SmPd₄Au₄ (I4/mmm); phonons alone in r2SCAN, at 300 K; mean free path of electrons at 300 K in r2SCAN 25.4 nm